{"compound": "Al1 B4 Mg2 O1", "space_group": "R-3m, rhombohedral", "method": "DFT (r2SCAN)", "unit cell volume (hexagonal axes) [Å³]": 432.0, "number of atoms in the cell": 48}
{"compound": "La2RuFeSi2", "space_group": "P-4m2", "method": "DFT (PBEsol)", "unit cell volume [Å³]": 120.0, "number of atoms in the cell": 6, "volume per atom [Å³]": 20.00}
{"compound": "Ge2 Si1 Ta1", "space_group": "P-4m2, tetragonal", "method": "DFT (r2SCAN)", "conventional cell volume [Å³]": 93.31, "number of atoms in the cell": 4}
{"compound": "Zn4SSe2Te", "space_group": "P-4m2", "method": "DFT (PBEsol)", "volume of the unit cell [Å³]": 183.0, "number of formula units Z": 1}
{"compound": "HfScCo", "space_group": "Ima2", "method": "HSE12s", "unit cell volume [Å³]": 218.8, "number of atoms in the cell": 12}
{"compound": "Cl5 Fr2 Mo1 O1", "space_group": "I4mm, tetragonal", "method": "PBEsol+U", "unit cell volume (Z = 2) [Å³]": 547.9}
{"compound": "Mg1 Pb1 S1 Se1", "space_group": "R-3m, rhombohedral", "method": "PET-MAD-S 1.6 (machine-learned potential)", "unit cell volume (hexagonal axes, Z = 6) [Å³]": 562.2, "volume per atom [Å³]": 23.43}
{"compound": "Bi1 Cd2 Cl1", "space_group": "P-6m2, hexagonal", "method": "PET-MAD-S 1.6 (machine-learned potential)", "unit cell volume [Å³]": 128.7, "number of formula units Z": 1}
{"compound": "Cd1 Se2 Te2 Zn3", "space_group": "Pm, monoclinic", "method": "DFT (PBEsol)", "conventional cell volume [Å³]": 211.1, "number of formula units Z": 1, "volume per atom [Å³]": 26.38}
{"compound": "Cu5 Li2 O14 Si4", "space_group": "P-1, triclinic", "method": "r²SCAN+U", "cell volume [Å³]": 270.2, "number of atoms in the cell": 25}
{"compound": "Cu3 Pt1", "space_group": "Pmm2, orthorhombic", "method": "MACE-MPA-0 (machine-learned potential)", "conventional cell volume (Z = 1) [Å³]": 52.29}
{"compound": "monoclinic CoSb2", "space_group": "P21/c, monoclinic", "method": "DFT (PBEsol)", "conventional cell volume [Å³]": 234.6, "number of formula units Z": 4}